First-principles data

At the r²SCAN level, YMg$_3$P$_3$ (P6$_3$/mmc, hexagonal) (remark: has imaginary modes; without LO-TO splitting) shows an ω$_{max}$(Γ) of 444 1/cm.
According to r²SCAN, CaLa$_2$SnO$_6$ (R$\bar{3}$, rhombohedral) (remark: without LO-TO splitting) has an ω$_{max}$(Γ) of 649 1/cm.
At the GGA-PBEsol level, InGa2AlN2As2 (Cm) (remark: without LO-TO splitting) shows an ω$_{max}$(Γ) of 647 1/cm.
At the r²SCAN level, La$_4$Pt (P2/m, monoclinic) (remark: without LO-TO splitting) shows an ω$_{max}$(Γ) of 129 1/cm.
At the HSE level, ScZrZnCd (I4/mmm, tetragonal) (on the lattice of YZrZnCd) (remark: without LO-TO splitting) shows an ω$_{max}$(Γ) of 205 1/cm.
At the MACE-MPA-0 (machine-learned potential) level, NiSn$_2$ (I4/mcm, tetragonal) (remark: without LO-TO splitting) shows an ω$_{max}$(Γ) of 173 1/cm.
According to r2SCANh, Mg$_2$Ti$_3$O$_8$ (C2/m, monoclinic) (remark: without LO-TO splitting) has an ω$_{max}$(Γ) of 722 1/cm.
At the r2SCAN+rVV10 level, CaAu$_2$F$_{12}$ (P$\bar{4}$m2, tetragonal) (remark: has imaginary modes; without LO-TO splitting) shows an ω$_{max}$(Γ) of 657 1/cm.
At the GGA-PBEsol level, Ca$_2$AgInS$_4$ (Cm, monoclinic) (remark: without LO-TO splitting) shows an ω$_{max}$(Γ) of 296 1/cm.
According to PET-OMAD-S (machine-learned potential), AuSbSe (C2/m, monoclinic) (remark: without LO-TO splitting) has an ω$_{max}$(Γ) of 186 1/cm.
At the GGA-PBEsol level, YNiSiN (P4/nmm, tetragonal) (remark: without LO-TO splitting) shows an ω$_{max}$(Γ) of 820 1/cm.
According to GGA-PBEsol, KMg$_4$Sb$_3$ (P4/mmm, tetragonal) (remark: without LO-TO splitting) has an ω$_{max}$(Γ) of 274 1/cm.
At the GGA-PBEsol level, SrAuSn (P6$_3$/mmc, hexagonal) (remark: doubtful: it relaxed to a cell whose proportions differ from the given one's by over 8%; without LO-TO splitting) shows an ω$_{max}$(Γ) of 155 1/cm.
According to r2SCAN+D3(BJ), ZrS$_2$Br$_2$ (C2/m, monoclinic) (remark: without LO-TO splitting) has an ω$_{max}$(Γ) of 557 1/cm.
According to PET-MAD-S 1.6 (machine-learned potential), InGa$_5$Sb$_6$ (R3, rhombohedral) (remark: without LO-TO splitting) has an ω$_{max}$(Γ) of 216 1/cm.
At the r²SCAN level, Ba2CrTaS6 (R-3m) (remark: has imaginary modes; without LO-TO splitting) shows an ω$_{max}$(Γ) of 449 1/cm.